First-principles data

| formula | symmetry | method | principal component of the electric field gradient at the silicon site [×10²¹ V/m²] | asymmetry parameter of the electric field gradient at Si |
|---|---|---|---|---|
| Al4SiC4 | P63mc | r²SCAN | -1.34 | 0.00 |